DFT results

r2SCAN run on NaNiNpS3 (Cmcm) finished: principal EFG component Vzz at the Na site = -0.28 ×10²¹ V/m², EFG asymmetry (Na) = 0.24, Na quadrupolar coupling magnitude = 0.713 MHz, highest-frequency Na NQR line = 0.360 MHz, principal EFG component Vzz at the Ni site = 2.98 ×10²¹ V/m², EFG asymmetry (Ni) = 0.37
r2SCAN run on Ta4VSi3 (I4/mcm, no. 140) finished: principal EFG component Vzz at the Ta site = 5.98 ×10²¹ V/m², EFG asymmetry (Ta) = 0.20, Ta quadrupolar coupling magnitude = 458 MHz, highest-frequency Ta NQR line = 97.8 MHz, principal EFG component Vzz at the V site = -5.66 ×10²¹ V/m², EFG asymmetry (V) = 0.00
r2SCAN run on Sc3ZrCu4 (P4/mmm, no. 123) finished: principal EFG component Vzz at the Zr site = 1.67 ×10²¹ V/m², EFG asymmetry (Zr) = 0.00, Zr quadrupolar coupling magnitude = 7.11 MHz, highest-frequency Zr NQR line = 2.13 MHz
r2SCAN run on Mg2NbRh5B2 (P4/mbm, no. 127) finished: principal EFG component Vzz at the Mg site = -0.15 ×10²¹ V/m², EFG asymmetry (Mg) = 0.20, Mg quadrupolar coupling magnitude = 0.703 MHz, highest-frequency Mg NQR line = 0.209 MHz, principal EFG component Vzz at the Nb site = -6.61 ×10²¹ V/m², EFG asymmetry (Nb) = 0.00